Simulation summary

Sc₃Te₄ in No. 12 / PET-OMat-S (machine-learned potential) (remark: without LO-TO splitting) / highest zone-center phonon frequency 256 cm-1